Zn2ZrO4 (Imma) by r²SCAN+rVV10 -> conventional cell volume (Z = 4) 328.4 Å³
1T-PdTe2 by DFT-PBEsol -> unit cell volume (3 atoms) 71.62 Å³
SnSb2Te4 (R-3m) by r²SCAN+rVV10 -> conventional cell volume (hexagonal axes) 682.7 Å³, number of atoms in the cell 21
brucite MgH2O2 (P-3m1) by PBE+D3(BJ) -> cell volume V (Z = 1) 39.83 Å³